[HSE12+SOC] La2MgGeO6 (space group R-3): theoretical direct band gap = 6.662 eV
[r2SCAN with HSE06 band edges] Hf3Mo on amorphous ZrO2 (remark: a learned potential made the glass; doubtful): φ_Bp = 4.245 eV
[r2SCAN+rVV10] Cs2TcOBr5 (space group I4mm): EFG V_zz (Cs) = 5.96 ×10²¹ V/m², electric field gradient asymmetry η at the cesium nucleus = 0.01, Cs NQCC (absolute value) = 0.495 MHz, highest ν_NQR(Cs) = 0.106 MHz, EFG V_zz (Tc) = 21.1 ×10²¹ V/m², electric field gradient asymmetry η at the technetium nucleus = 0.00
[r²SCAN] Cs2HgF6 (space group Fm-3m), (110) surface, 12.8 Å film (remark: doubtful: the cells may be in different spin or electronic states, so their differences needn't come from the stated change): density of states within about 0.2 eV of the Fermi energy = 1.018 states/eV per atom
[GGA-PBEsol] ordered TlCd0.5Zn0.5F3 (space group P4/mmm), at 2 GPa: lowest zone-center optical phonon frequency (negative if imaginary) = -32.24 cm⁻¹, mean electronic dielectric constant ε_∞ = 3.438, n_avg (long-wavelength limit, mean over directions) = 1.854, n_e − n_o = 0.004
[r2SCAN+U] KV2P3O12 (space group Cc): electron effective mass along the c axis = 6.4 m_0, electron effective mass along b = 16 m_0, m_e* (⊥ bc) = 23 m_0
[r²SCAN] Ga3Co4Fe (space group P4/mmm): bulk modulus B = 187 GPa
[DD-RSH-CAM] SrLaAsSe (space group R3m), As vacancy (remark: further charges may be stable): E(3+/2+) - E_VBM = 0.47 eV, E_CBM - E(3+/2+) = 0.99 eV, E(2+/+) - E_VBM = 1.34 eV, E_CBM - E(2+/+) = 0.12 eV, E(+/0) - E_VBM = 1.45 eV, E_CBM - E(+/0) = 0.02 eV
[r2SCAN+rVV10] Au5Bi6 (space group C2/m): unscreened Drude plasma frequency ħω_p = 5.25 eV, unscreened plasma energy (minimum over polarisation directions) = 4.68 eV, position of the lowest plasmon resonance = 10.41 eV, −Re(ε)/Im(ε) at a wavelength of 633 nm = 0.80, solar energy absorption of an opaque layer = 24 %, VLT (10 nm film) = 17 %
[r²SCAN] NiAs-type AlP (space group P63/mmc) (remark: metallic, and in good metals electrons carry most of the heat): electronic thermal conductivity from the Wiedemann–Franz law at room temperature = 21 W m-1 K-1, Pugh's ratio B/G = 2.00, speed of longitudinal sound waves = 7.94 km/s, shear sound velocity = 4.35 km/s, average sound velocity = 4.85 km/s, T_Debye = 573 K, theoretical minimum κ_L = 1.5 W m-1 K-1 [expt.: AlP (F-43m): Debye temperature 687 K (300 K)]
[GGA-PBEsol] BiSn2Be2Sb3 (space group C2): E_form = 0.1 eV per atom
[r²SCAN] double perovskite SnMgLa2O6: high-frequency dielectric constant = 4.23, ionic dielectric constant = 17.4, index of refraction = 2.06, optical birefringence = 0.036, reflectance R (hν < E_g) = 0.119, electronic contribution to the polarizability = 16.1 Å³ per formula unit
[GGA-PBEsol] ordered Mg0.8Zn0.2S0.4Te0.6 (space group R3m): lowest zone-center optical phonon frequency (negative if imaginary) = 26.97 cm⁻¹
[r²SCAN] Sr2CoZnN (space group P4/mmm): shear modulus μ = 33.5 GPa, Young's modulus = 84.5 GPa, Poisson ratio = 0.26, D_calc = 4.92 g/cm^3, modulus of hydrostatic compression = 55.5 GPa, elastic anisotropy index Aᵁ = 2.3
[HSE] PtBaSi3 (space group I4mm) (remark: without LO-TO splitting): highest phonon wavenumber at q = 0 (without LO–TO splitting) = 350 cm⁻¹
[r²SCAN] Ga2Ir2Co2FeTi (space group P-4m2): stiffness coefficient c11 = 362 GPa, stiffness coefficient c12 = 101 GPa, stiffness coefficient c13 = 176 GPa, stiffness coefficient c33 = 284 GPa, stiffness coefficient c44 = 127 GPa, stiffness coefficient c66 = 50.0 GPa
[r²SCAN] PtLa2N2 (space group I4/mmm): E_coh (SOC) = 5.91 eV per atom
[r²SCAN] ordered In0.2Ga0.4Al0.4N (space group Cm): low-frequency dielectric constant = 10
[r2SCAN+U+rVV10] CoAg2F5 (space group Pbam): E_form = -1.7 eV per atom
[r2SCAN+rVV10] amorphous Sb13As6Ge6Se75 (remark: a learned potential made the glass; this method failed its lab check; its conductivities tend to be low): vibrational thermal conductivity at 100 K in the Allen–Feldman model = 0.129 W m-1 K-1, vibrational thermal conductivity at 150 K in the Allen–Feldman model = 0.135 W m-1 K-1, vibrational thermal conductivity at 200 K in the Allen–Feldman model = 0.138 W m-1 K-1, vibrational thermal conductivity at 250 K in the Allen–Feldman model = 0.139 W m-1 K-1, vibrational thermal conductivity at 400 K in the Allen–Feldman model = 0.140 W m-1 K-1, vibrational thermal conductivity at 500 K in the Allen–Feldman model = 0.141 W m-1 K-1
[SOGGA] PtPdBr6 (space group R-3) (remark: doubtful: a missing or small moment may come from starting with too little spin, or none): density of states within about 0.2 eV of the Fermi energy = 0.698 states/eV per atom
[TASK] PtGe (space group P63/mmc) (remark: doubtful): Fermi-surface average of v_F = 9.025 10⁵ m/s
[r2SCAN+rVV10] La4Ti3O12(0001)/trigonal SiO2(10-10) interface: shortest film–substrate distance = 1.63 Å
[r²SCAN] AlCs2P3O10 (space group P2_1/c): m_e* = 0.52 m_0